Within DFT (r2SCAN), LaPdCuAl (space group R3m) is found to have a L* of 76, a CIELAB red-green coordinate a* of 6, a CIE b* of 6 and a C* of 9. BiLa₄Te₃ (space group Cmmm) was studied in r2SCAN+rVV10, where its L* equals 56, its CIELAB red-green coordinate a* equals 2, its CIE b* equals -6 and its C* equals 6. Within DFT (r2SCAN), Al₂Mn (space group Cmcm) is found to have a L* of 80, a CIELAB red-green coordinate a* of 3, a CIE b* of 0.00 and a C* of 3. Ga₃AuMg₃Ge₂ (space group P-62m) was studied in DFT (r2SCAN), where its L* equals 83, its CIELAB red-green coordinate a* equals 4, its CIE b* equals -3 and its C* equals 5. Sn₂Ba₂S₅ (space group C2/m) was studied in r2SCAN+rVV10, where its L* equals 69, its CIELAB red-green coordinate a* equals 0.00, its CIE b* equals 25 and its C* equals 25. Mg5Pt6Au (space group Immm) was studied in DFT (r2SCAN), where its L* equals 81, its CIELAB red-green coordinate a* equals -2, its CIE b* equals 6 and its C* equals 7. Within DFT (r2SCAN), ScAu2Zn2 (space group I4/mmm) is found to have a L* of 80, a CIELAB red-green coordinate a* of 6, a CIE b* of 1 and a C* of 6. Within DFT (r2SCAN), Mg2PdSn (space group P4/mmm) is found to have a L* of 93, a CIELAB red-green coordinate a* of -3, a CIE b* of 15 and a C* of 15. PtAlO2 (space group P63/mmc) was studied in DFT (r2SCAN), where its L* equals 62, its CIELAB red-green coordinate a* equals 8, its CIE b* equals -1 and its C* equals 8. Within DFT (r2SCAN), Ru₂Ca₂B₂C (space group C2/m) is found to have a L* of 69, a CIELAB red-green coordinate a* of -2, a CIE b* of -4 and a C* of 5. Within DFT (r2SCAN), SnCuSr (space group P-6m2) is found to have a L* of 76, a CIELAB red-green coordinate a* of -4, a CIE b* of 16 and a C* of 16. GaZn₂Cu₂ (space group C2/m) was studied in DFT (r2SCAN), where its L* equals 89, its CIELAB red-green coordinate a* equals 0.00, its CIE b* equals 2 and its C* equals 2.